Calculated properties

Crystal	Space group	Case	Functional	Result
Ti4Cd3	I4/mmm	(103) surface	r²SCAN	workfunction 3.98 eV
Zr₂CuAs	Amm2	-	r²SCAN	R at λ = 450 nm 48 %; R at λ = 550 nm 46 %; R at λ = 633 nm 44 %; R at λ = 650 nm 44 %
YRhSb₂	P4/nmm	-	HSE	computed electronic band gap 0.00 eV
Ruddlesden-Popper K₃Ni₂F₇	-	-	r²SCAN+U	mh (∥ ab) 30 m_0